La₂ReO₅ in No. 87 by r²SCAN => bulk modulus 145 GPa
Ti₃VSi₄ in No. 47 by GGA-PBEsol => bulk modulus 150 GPa
Cd₆MgS₇ in No. 160 by PET-MAD-S 1.6 (machine-learned potential) => bulk modulus 60 GPa
NbRh3 in Pm-3m by r2SCAN+rVV10 => bulk modulus 283 GPa
Sc2HfN3 in Immm by HSE => bulk modulus 240 GPa
WSi in No. 198 by r²SCAN => bulk modulus 249 GPa
SrAu₂F₈ in No. 82 by r²SCAN => bulk modulus 28 GPa
Ba₂Sr₃Ge₃Si₄ in No. 189 by r²SCAN => bulk modulus 47 GPa